| Compound | Space group | Functional | Theoretical band gap [eV] |
|---|---|---|---|
| Ca2Zn3La | P4/mmm | SCAN+rVV10 | 0.00 |